| Crystal | Symmetry | Method | Result |
|---|---|---|---|
| CeMoO4Cl | Pc | MS2 | volume of the conventional unit cell 439.3 Å³; number of formula units Z 4; volume per atom 15.69 Å³ |
| silicon(IV) iodide (SiI4) | Pa-3 | rVV10 | unit-cell volume (40 atoms) 1644 Å³ |